First-principles data

rhombohedral sodium nitrate (NaNO3) (R32, #155) was studied in PBEsol, where its volume of the unit cell (hexagonal axes) equals 193.6 Å³, its number of formula units Z equals 3 and its volume per atom equals 12.91 Å³.
Within r2SCAN0, orthorhombic CaCd2(O2)3 (Pbca, #61) is found to have a unit cell volume (36 atoms) of 449.6 Å³.
trigonal Ti2S3Se (P-3m1, #164) was studied in HSE06+D3(BJ), where its unit cell volume equals 222.1 Å³ and its number of formula units Z equals 2.
Within PBEsol, ZnSnO3 (C2/m) is found to have a cell volume V (Z = 4) of 245.3 Å³.
trigonal SrCu2Te2 (P-3m1, #164) was studied in r2SCAN, where its unit-cell volume equals 127.4 Å³ and its number of atoms in the cell equals 5.
monoclinic Mg4Mo2O9 (C2/c, #15) was studied in r2SCAN+rVV10, where its unit cell volume (Z = 4) equals 631.2 Å³ and its volume per atom equals 10.52 Å³.
Within r2SCAN+U, 6H-SrMnO3 (P63/mmc) is found to have a unit cell volume of 341.7 Å³ and a number of atoms in the cell of 30.
Within r2SCAN, monoclinic CaBeVN3 (P21, #4) is found to have a volume of the unit cell (Z = 2) of 135.2 Å³ and a volume per atom of 11.27 Å³.